Formula & Symmetry & Case & Theory & Remark & Result \\
\hline
amorphous Ge$_{27}$Ga$_{14}$Si$_{13}$Te$_{46}$ & - & - & r2SCAN with HSE06's shift & a learned potential made the glass; this method failed a lab check: Tauc gap, between like materials & calculated E$_{Tauc}$ 0.603 eV \\
hafnium dodecaboride (HfB$_{12}$) & Fm$\bar{3}$m & (111) face & r²SCAN & - & E$_{surf}$ 2.97 J m-2 \\